With GGA-PBEsol, we obtain for RuCo3 in No. 164 a unit cell volume of 90.39 Å³ and a number of formula units Z of 2.
With r²SCAN, we obtain for Ca2SrBr6 in No. 189 a unit cell volume (Z = 1) of 256.8 Å³.
Calculations on SrGa2Al2 in C2/m with GGA-PBE yield a unit cell volume (Z = 4) of 444.0 Å³.
With r²SCAN, we obtain for LiCrVF6 in No. 146 a unit cell volume (hexagonal axes) of 308.9 Å³ and a number of formula units Z of 3.
Calculations on ScSe3 in Cmcm with r²SCAN yield a unit cell volume (16 atoms) of 346.7 Å³.
With HSE, we obtain for Ca2Ni3O8 in No. 12 a unit cell volume (Z = 2) of 286.4 Å³.
Calculations on Cr7Sn in No. 200 with MACE-MPA-0 (machine-learned potential) yield a unit cell volume (8 atoms) of 100.8 Å³.
With r²SCAN, we obtain for W5GeB2 in I4/mcm a unit cell volume (32 atoms) of 412.8 Å³ and a volume per atom of 12.90 Å³.
With r²SCAN, we obtain for LaScSiO5 in No. 15 a unit cell volume of 858.2 Å³ and a number of formula units Z of 8.
Calculations on Co2PdS4 in Fd-3m with r²SCAN yield a unit cell volume (56 atoms) of 867.4 Å³.
Calculations on Zr3S4 in No. 65 with r²SCAN yield a unit cell volume of 276.1 Å³ and a number of atoms in the cell of 14.
Calculations on Mg2Ir3Sn in P63/mmc with r²SCAN yield a unit cell volume (Z = 2) of 208.9 Å³.
Calculations on ZnAs4 in No. 14 with BEEF-vdW (remark: doubtful: this method may have relaxed the cell to another structure than the given one) yield a unit cell volume (Z = 2) of 237.9 Å³.
With r2SCAN+D4, we obtain for Hg7Br4 in C2/m a unit cell volume (Z = 2) of 748.4 Å³ and a volume per atom of 34.02 Å³.
With BEEF-vdW, we obtain for Ba3Pd8 in R3m a unit cell volume (hexagonal axes, 33 atoms) of 763.3 Å³.
Calculations on Zn4S2SeTe in No. 121 with r²SCAN yield a unit cell volume (16 atoms) of 358.7 Å³.
Calculations on BaSrO2 in No. 166 with r²SCAN yield a unit cell volume (hexagonal axes) of 229.9 Å³, a number of formula units Z of 3 and a volume per atom of 19.16 Å³.
Calculations on HfZr2N3 in No. 139 with r²SCAN yield a unit cell volume of 143.0 Å³, a number of atoms in the cell of 12 and a volume per atom of 11.91 Å³.
With GGA-PBE, we obtain for Mn2NCl in No. 156 a unit cell volume of 53.32 Å³, a number of atoms in the cell of 4 and a volume per atom of 13.33 Å³.
With r²SCAN, we obtain for Zr3Co7Ni2 in No. 166 a unit cell volume (hexagonal axes, Z = 3) of 479.9 Å³.
Calculations on AgInS2 in No. 166 with HSE yield a unit cell volume (hexagonal axes, Z = 3) of 240.7 Å³.
With r2SCAN+D3(BJ), we obtain for GaAl2P3 in P3m1 a unit cell volume (6 atoms) of 120.9 Å³ and a volume per atom of 20.15 Å³.
Calculations on NbP in No. 160 with PET-OMat-S (machine-learned potential) yield a unit cell volume (hexagonal axes) of 196.0 Å³, a number of formula units Z of 6 and a volume per atom of 16.34 Å³.
With r2SCAN+rVV10, we obtain for CsLa3Sb2Te2 in No. 194 a unit cell volume of 618.7 Å³, a number of formula units Z of 2 and a volume per atom of 38.67 Å³.